| Compound | Space group | Theory | Remark | Result |
|---|---|---|---|---|
| AuGaO<sub>2</sub> | R-3m, #166 | r2SCAN+SOC | The undoped crystal's own electrons and holes change the coefficient by 10 μV/K or more up to 10¹⁸ per cm³ at 300 K, up to 10²⁰ at 600 K and up to 10²⁰ at 900 K, and the second set's often at heavier doping and lower temperature too. Those values hang on the gap, and on giving electrons and holes the same relaxation time. r2SCAN usually makes a gap too narrow. HSE06 gives these bands a gap of 0.94 eV | intrinsic a-axis thermopower at room temperature 227 μV K⁻¹; intrinsic a-axis thermopower at 600 K 170 μV K⁻¹; intrinsic a-axis thermopower at 900 K 143 μV K⁻¹; Seebeck coefficient S<sub>c</sub> of the undoped material at room temperature -238 μV K⁻¹; Seebeck coefficient S<sub>c</sub> of the undoped material at 600 K -166 μV K⁻¹; Seebeck coefficient S<sub>c</sub> of the undoped material at 900 K -153 μV K⁻¹ |
| Na2NiIO6 | C2/m | r²SCAN | - | main component V<sub>zz</sub> of the EFG tensor at Na -0.90 ×10²¹ V/m²; EFG asymmetry parameter η at the Na site 0.19; Na NQCC (absolute value) 2.27 MHz; highest NQR transition frequency for Na 1.14 MHz; main component V<sub>zz</sub> of the EFG tensor at Ni 2.97 ×10²¹ V/m²; EFG asymmetry parameter η at the Ni site 0.17 |